1. orthorhombic Zr2BN [Cmcm]: r2SCAN meta-GGA conventional cell volume (16 atoms) 206.1 Å³